Simulation summary

We ran DFT (r2SCAN) on VMoS<sub>3</sub> in P2<sub>1</sub>/m, No. 11 and found that its total magnetic moment per atom is 0.00 μB/atom. We ran DFT (r2SCAN) on cesium metazirconate in Cmcm, No. 63 (remark: without LO-TO splitting) and found that its highest-frequency Γ mode without LO–TO splitting is 703 cm^-1. When YMgRuH<sub>6</sub> in F-43m, No. 216 is calculated with DFT (r2SCAN), the total magnetic moment per atom is 0.00 μB/atom. We ran hybrid DFT (HSE06) on NaB<sub>3</sub>P in P-3m1, No. 164 and found that its computed direct gap E<sub>g</sub>^dir is 3.87 eV, its density ρ is 2.15 g/cc and its energy above the lowest-energy combination of other phases is 120 meV per atom. When sodium antimony hexafluoride in Fm-3m, No. 225 (under uniaxial strain of +3% in the [111] direction) is calculated with DFT (LDA) (remark: doubtful), the hole effective mass m<sub>h</sub>* harmonically averaged over directions is 4.228 m_e. We ran DFT (r2SCAN) on Fe<sub>2</sub>MnSb in Cmcm, No. 63 and found that its maximum local magnetic moment is 3.46 μB, its magnetic polarization J is 1.73 T, its absolute spin polarisation at the Fermi level is 36 % and its FM stabilisation energy against the most favourable competing order is 22 meV per magnetic atom. When HfZrCN in P3m1, No. 156 is calculated with DFT (PBEsol), the a-axis length is 3.189 Å, the lattice parameter c is 5.481 Å, the density ρ is 10.17 g/cc and the average nearest-neighbour interatomic distance is 2.285 Å. When a two-dimensional crystal of GeSb<sub>2</sub>S<sub>4</sub> (bilayer, 180° twist, S on top of Ge) is calculated with DFT (LDA), the DOS near E<sub>F</sub> (about ±0.2 eV) is 0.108 states/eV per atom. We ran DFT (PBEsol) on ZrBeB in I4<sub>1</sub>md, No. 109 and found that its αK_T (PBEsol, 300 K) is 3.44 MPa/K. When NiClF in P3m1, No. 156 is calculated with r²SCAN+U+rVV10 (remark: the magnetic order is undecided), the maximum local magnetic moment is 1.69 μB, the magnetic polarization J is 0.00 T and the FM stabilisation energy against the most favourable competing order is 0.0 meV per magnetic atom. We ran DFT (r2SCAN) on Na2SbAsSe4 in P1 and found that its optical dielectric constant calculated with r2SCAN is 7.68. When ScZr in Pmma, No. 51 is calculated with r²SCAN+rVV10, the density ρ is 4.79 g/cc, the energy above the lowest-energy combination of other phases is 26 meV per atom, the atomisation energy per atom is 5.08 eV atom⁻¹ and the N(E<sub>F</sub>) is 1.37 per eV per atom.